SiBi$_3$S$_6$ (Cmc2$_1$), antimony-for-silicon substitution ($\mathrm{Sb_{Si}}$), site fraction 1/4 by rVV10 → near-Fermi-level density of states (DOS, window half-width ≈ 0.4 eV) 0.133 states/eV per atom
Pd$_6$Ba$_2$BAs (R-3m) by r²SCAN → DOS at the Fermi level 0.46 per eV per atom
In$_5$CaO$_8$ (F-43m) by r²SCAN → EPC constant λ 0.97, partial λ of the lowest three phonon branches relative to λ$_{tot}$ 8 %, T$_c$ 13 K, superconducting Tc from anisotropic theory 14 K, superconducting transition temperature from the McMillan formula 14 K, superconducting transition temperature from the Allen–Dynes formula 14 K
Zn$_4$(C$_2$O$_4$)(PO$_4$)$_2$·2H$_2$O (P2$_1$/c) by r²SCAN+rVV10 → distance to the convex hull 24 meV per atom, cohesive energy E$_c$ 4.73 eV atom⁻¹, D$_{calc}$ 3.72 g/cm³
MgSnVF6 (P-31c) by r²SCAN+U → shortest Mg–F distance 1.99 angstrom, shortest V–F distance 2.09 angstrom, shortest Sn–F distance 2.42 angstrom
V5Cr (Cmmm) by r²SCAN → plasma frequency ω$_p$ 6.14 eV, root-mean-square Fermi velocity 3.80 ×10⁵ m/s, ρλ 5.35 ×10⁻¹⁶ Ω m², ħω_p,min 5.41 eV, largest principal value of ω$_p$ 6.76 eV, ρλ along the most favorable axis 4.42 ×10⁻¹⁶ Ω m²
SnGa$_2$Rh$_2$ (P-3m1) by HSE06 → calculated electronic band gap 0.00 eV
ordered Ag$_2$Se$_{0.5}$S$_{0.5}$ (I4$_1$md) by r²SCAN+rVV10 → D$_{calc}$ 6.53 g/cm³ [observed: Ag2Se0.5S0.5 (aguilarite, P21/c): density 7.586 g/cm³ (specific gravity of mineral)]
AuSrGe (P-6m2) by r²SCAN (remark: metallic, and in good metals electrons carry most of the heat) → B/G 2.20, speed of longitudinal sound waves 3.45 km s⁻¹, transverse speed of sound 1.84 km s⁻¹, Debye-averaged speed of sound 2.05 km s⁻¹, Debye temperature 208 K, minimum phonon thermal conductivity 0.46 W m⁻¹ K⁻¹
Sn$_6$Cu$_3$Ir$_8$Zr$_7$Sc$_3$Li$_4$Sb$_4$ (Pm) by r²SCAN → average volume per atom 18.5 Å³/atom
FrP$_3$O$_8$ (P-3) by r²SCAN shifted to the HSE06 gap → refractive index at 589 nm (E ⊥ c) 1.63, refractive index along the c axis at 589 nm 1.65
Cd$_5$OS$_4$ (I-4m2) by r²SCAN+D4 → average volume per atom 22.9 Å³/atom